DFT results

r²SCAN+rVV10 with HSE06 band edges gives S on Se's site in β-GaSe (P63/mmc) (in the growth that favours it most) a formation energy with the Fermi level at midgap of 0.05 eV.
PBEsol + SOC predicts that Mg3PtAu2 (P4/mmm) has a resistivity at 300 K with current parallel to a of 8.1 μΩ-cm and a ρ (I ∥ c) at 300 K of 9.8 μΩ-cm.
r2SCAN meta-GGA predicts that CaAgAuZn2 (Imm2) has a Ca-3d N(EF) per eV per Ca atom of 0.43, an Ag-4d N(EF) per eV per Ag atom of 0.038, an Au-5d N(EF) per eV per Au atom of 0.046 and a Zn-3d N(EF) per eV per Zn atom of 0.006.
DFT (PBEsol) predicts that the v_Cr^0 defect in NaCaCrH6 (F-43m) (supercell size: 36 atoms) has a calculated max. energy gap near EF of 1.390 eV and a calculated energy gap between occupied and unoccupied states of 0.000 eV.
r²SCAN + SOC predicts that CoNi5 (P-6m2) has a Co orbital moment for magnetization along the c axis of 0.067 μB and a local orbital moment on Co for spin quantisation along the a axis of 0.066 μB.
r2SCAN meta-GGA gives HoPdTl (P-62m) a bare intraband plasma frequency ħω_p of 3.66 eV, a minimum unscreened plasma energy over polarizations of 2.81 eV, an energy of the lowest plasmon mode of 11.52 eV, a solar absorptance of an opaque sample of 44 %, a daylight transmission at 10 nm thickness of 24 % and a hyperbolic spectral bandwidth Δ(ħω) of 0.00 eV.
r2SCAN meta-GGA predicts that LaMg5Ag4 (P4/mmm) has a g(EF) of 0.49 per eV per atom.
WC predicts that TiSiC2 (R3m) has a calculated energy band gap of 1.22 eV.
r2SCAN meta-GGA predicts that CaYZn4 (Immm) has an interband ε2 at 0.5 eV of 87, an interband ε2 at 0.75 eV of 77, an interband ε2 at 1 eV of 36, an interband ε2 at 1.25 eV of 21, an interband ε2 at 1.5 eV of 15 and an interband ε2 at 2 eV of 7.9.
r²SCAN+U predicts that Ac2NiCoO6 (R-3) has a VBM offset between the two spin channels of 0.38 eV and an onset of opposite-spin states above the bottom of the conduction band of 1.45 eV.
r2SCAN meta-GGA gives ZrCu7In5 (Imm2) a g(EF) of 0.30 per eV per atom.
HSE06 hybrid DFT gives sillenite-type Bi12GeO20 a calculated energy band gap of 3.62 eV. In the lab, it shows a band gap of 3.25 eV (photoconductivity).